C8H12ClN3O [P-1]
functional: r2SCAN+rVV10
bulk modulus B: 17 GPa

K2MgSnSe4 [I-42m]
functional: r2SCAN+rVV10
bulk modulus B: 26 GPa

magnesium imide (MgNH) [P6/m, hexagonal], Zn substitutional on Mg, site 6k at 0.13 0.72 0.5, in equilibrium with the phases into which the crystal would decompose
functional: r2SCAN with HSE06 band edges
defect formation energy E^f for a mid-gap Fermi level: 0.78 eV

FeTaTe4 [C2/m, monoclinic]
functional: r2SCAN+rVV10
closest atomic contact between neighboring layers: 3.82 Å

Ag2CdZn3Ga2S8 [P1], Nd on Cd's site
functional: r2SCAN with HSE06 band edges
remark: 4f levels left out
transition level ε(+1/0) measured from the VBM: 2.63 eV
transition level ε(+1/0) measured down from the CBM: 0.04 eV

BaMnSe3 [C2/c, monoclinic]
functional: r2SCAN+rVV10
C46: 2.2 GPa

Ba2AgTe [Cmcm, orthorhombic]
functional: r2SCAN+rVV10
interband part of Im ε(ω) at a photon energy of 0.5 eV: 11
interband part of Im ε(ω) at a photon energy of 0.75 eV: 6.1
interband part of Im ε(ω) at a photon energy of 1 eV: 5.5
interband part of Im ε(ω) at a photon energy of 1.25 eV: 6.2
interband part of Im ε(ω) at a photon energy of 1.5 eV: 5.2
interband part of Im ε(ω) at a photon energy of 2 eV: 5.4

MoTaS2Te2 [P-6m2, hexagonal]
functional: LDA
electronic DOS in a window of about ±0.2 eV centered on the Fermi energy: 0.715 states/eV per atom

CdHgAs2P2 [C2], 1 + 1 superlattice
functional: r2SCAN
ρ_calc: 6.040 g/cm³
mean NN distance: 2.420 Å
lattice parameter along the a axis: 11.18 Å
b-axis length: 4.625 Å
lattice parameter c: 7.613 Å
∠(a, c) of the conventional cell: 132.8 deg

corundum-type Mg4Ta2O9 [P-3c1]
functional: r2SCAN
percentage change in lattice constant a for a volume change of 1%: 0.31
percentage change in lattice constant c for a volume change of 1%: 0.37

AgCu(BF4)2 [P-3m1, trigonal]
functional: r2SCAN
formation energy: -2.43 eV atom⁻¹

Sr3In2O5Br2 [I4/mmm, tetragonal]
functional: r2SCAN+rVV10
number of electrons in occupied 5s states per In atom: 0.5
In 5s-band center vs. VBM (occupied states): -5.41 eV
number of electrons in occupied 5p states per In atom: 0.8
In 5p-band center vs. VBM (occupied states): -3.27 eV
number of electrons in occupied 2p states per O atom: 5.1
O 2p-band center vs. VBM (occupied states): -1.93 eV

Sr3SbBO3 [P63/mmc, hexagonal], Li substitutional on Sr, site 4f at 1/3 2/3 0.61
functional: r2SCAN with HSE06 band edges
remark: further charges may be stable
zero-phonon energy for electron capture at a centre of charge 0: 1.90 eV
lattice relaxation energy for electron capture by the 0 charge state: 0.42 eV
mean energy of the phonons coupled to electron capture by a center of charge 0: 36 meV
lower limit on the Huang–Rhys factor for electron capture by a center of charge 0: 11.8
classical NMP barrier (e⁻ capture, initial charge state 0): 1.28 eV
PL peak position for radiative electron capture by the 0 charge state: 1.48 eV

Hf2PbGeO8 [Cmmm, orthorhombic]
functional: PBEsol
polycrystalline shear wave velocity: 3.232 km/s
θ_D from the mean sound velocity: 469.4 K

C9H14Br5Cu2N [P-1]
functional: r2SCAN+rVV10
B/G ratio: 2.48
compressional wave velocity: 2.68 km/s
sound velocity v_T (shear mode): 1.37 km/s
v_m: 1.54 km/s
characteristic Debye temperature Θ: 195 K
amorphous limit of the lattice thermal conductivity: 0.55 W/m-K

C5H6O6U [P21/c]
functional: r2SCAN+rVV10
remark: without LO-TO splitting
highest phonon wavenumber at q = 0 (without LO–TO splitting): 3134 cm-1

ZrAgGa [P-62m, hexagonal]
functional: r2SCAN
L* value: 79
redness (a*): -1
CIELAB yellow-blue coordinate b*: 0.00
metric chroma C*_ab: 1

Rb2NaNbS4 [P-1, triclinic]
functional: r2SCAN+rVV10 shifted to the HSE06 gap
direct optical absorption onset E_onset at 1 μm⁻¹: 3.38 eV
computed absorption onset relative to the band gap: 0.27 eV
direct optical absorption onset E_onset at 10 μm⁻¹: 3.52 eV
direct absorption coefficient at 589 nm: 0.00 per μm
ideal solar conversion efficiency of a 0.5 micron thick PV cell without phonon-assisted absorption: 1.7 %

Ba2SrS3 [P-3m1]
functional: r2SCAN
electron band mass: 0.44 mₑ

CaMgSe2 [R-3m, rhombohedral], at 300 K
functional: r2SCAN
frequency at 50% cumulative lattice thermal conductivity for 100 nm grains: 100 cm-1
frequency at 90% cumulative lattice thermal conductivity for 100 nm grains: 169 cm-1

BaAg2F8 [I422, tetragonal]
functional: r2SCAN
energy above hull (E_hull): 18 meV atom⁻¹
cohesive energy of the solid: 3.39 eV atom⁻¹
ρ_calc: 4.32 g/cm³

Ca2Zn7Al [P-4m2, tetragonal]
functional: r2SCAN
V/N: 18.6 Å³ per atom

NpV2PoO8 [Cm, monoclinic]
functional: r2SCAN+U
average Bader charge of Np: 2.36 e
average Bader charge of V: 2.16 e
average Bader charge of Po: 2.52 e
average Bader charge of O: -1.15 e

Hf4Ru3Cu [Pmmm, orthorhombic]
functional: r2SCAN
C11: 345 GPa
C12: 121 GPa
C13: 117 GPa
C22: 299 GPa
C23: 133 GPa
C33: 304 GPa